Task: estimate the DFT (r2SCAN) result for Cr₂PtO₅ (chromium platinum oxide) [Cmcm].
Answer: net moment 0.00 μB/formula unit

Task: estimate the r2SCAN+rVV10 result for AgBi₂SbO₆ [P1̄].
Answer: total spin moment per formula unit 0.00 μB

Q: What does DFT (r2SCAN) give for Mg₃Zr₄Si₂ (magnesium zirconium silicide) [Amm2]?
A: The net magnetic moment is 0.00 μB per formula unit.

Task: estimate the DFT (r2SCAN) result for Heusler Ru₂MnSi [Fm3̄m] (remark: in its own antiferromagnetic order).
Answer: total magnetic moment 0.00 μB/formula unit